Simulation summary

α-chromium oxyhydroxide (space group R3m, #160) | spin-polarised G0W0 from HSE06 | HSE06+G0W0 offset of the lowest empty d level above the conduction band minimum 0.00 eV